First-principles data

formula & space group & method & remark & result & experiment \\
\hline
Au$_{2}$RbCsO$_{4}$ & #38 & PBEsol & doubtful & hole conductivity effective mass (directional harmonic mean) 2.025 mₑ & - \\
Cu$_{3}$Pd$_{3}$Sc$_{2}$ & #47 & r2SCAN & - & D(E$_{F}$) 0.56 per eV per atom & - \\
K2TlVCl6 & P-1 & r2SCAN+U+rVV10 & - & electron DOS mass m$_{de}$ 5.7 mₑ; N$_{C}$ (300 K) 3.4e+20 cm^-3; energy separation to the next conduction band of the same spin 1.17 eV; effective mass of a hole (m*$_{h}$) 5.4 mₑ; m$_{dh}$* 5.3 mₑ; effective density of states in the valence band at room temperature 3.1e+20 cm^-3 & - \\
α-cristobalite silica & - & r2SCAN & - & energy above the convex hull 7 meV per atom; atomization energy per atom 6.46 eV atom⁻¹; density 2.32 g cm⁻³ & cohesive energy = 1855.3 kJ/mol (α-cristobalite, 298 K, enthalpy of atomisation from thermochemical data), density = 2.26 g/cm³ (cristobalite, X-ray density, phase in fly ash sintered at 1200 C, X-ray diffraction) \\